Simulation summary

RhSbS₄ [C2/m, No. 12] by HSE06 => calculated energy band gap of an isolated layer 2.03 eV
Fr2MnBr5 [I4mm] by r2SCAN + SOC => magnetic anisotropy energy density 0.018 MJ/m³, MAE 0.035 meV per magnetic atom, total spin magnetisation (μ₀M_spin) 0.15 T
La₆C₂O₂N [C2/m, No. 12] by r2SCAN => elastic stiffness constant C11 160 GPa, elastic stiffness constant C12 50.6 GPa, elastic stiffness constant C13 56.1 GPa, elastic stiffness constant C22 156 GPa, elastic stiffness constant C23 50.4 GPa, elastic stiffness constant C33 136 GPa
LiNbO3-type PbZnO₃, at 300 K by r2SCAN => κL along a 5.6 W/m·K, lattice thermal conductivity along [010] 5.6 W/m·K, lattice thermal conductivity along the c axis 5.3 W/m·K